crystal & symmetry & method & result \\
\hline
triclinic Zn$_{2}$Sc$_{3}$In$_{5}$Sn$_{2}$O$_{18}$ & P-1 & r²SCAN & unit cell volume 751.2 Å³; number of atoms in the cell 60 \\
W2Re3O2N8H5 & Cm & r2SCAN+rVV10 & unit cell volume (40 atoms) 365.2 Å³ \\
orthorhombic BaUS$_{3}$ & Imma & r2SCAN+rVV10 & volume of the conventional unit cell (Z = 4) 564.0 Å³; volume per atom 28.20 Å³ \\
orthorhombic NbNiSi$_{4}$ & F222 & SCAN & unit-cell volume 325.3 Å³; number of formula units Z 4 \\
HfZrO4 & Pc & GGA-PBE & cell volume 140.9 Å³; number of atoms in the cell 12 \\
Cs9Pd5C5 & R-3 & r²SCAN & unit cell volume (hexagonal axes) 3464 Å³; number of atoms in the cell 114 \\
rhombohedral nickel oxide & R-3m & rigid-ion Morse (force field) & cell volume (hexagonal axes, 6 atoms) 55.16 Å³ \\
orthorhombic YSc$_{2}$Ge & Cmcm & r²SCAN & volume of the conventional unit cell 386.9 Å³; number of atoms in the cell 16; volume per atom 24.18 Å³ \\